Calculated properties

| Compound | Space group | Theory | Mean refractive index change per unit pressure [10⁻³ per GPa] | Largest stress-optical coefficient [per TPa] | Highest AO figure of merit for longitudinal acoustic waves [10⁻¹⁵ s³/kg] | max. Brillouin FOM (n⁷p²/ρv) [10⁻⁹ m² s/kg] |
|---|---|---|---|---|---|---|
| cubic Mg4Se3S | #215 | r2SCAN+rVV10 | 1.28 | 8.64 | 0.24 | 13.5 |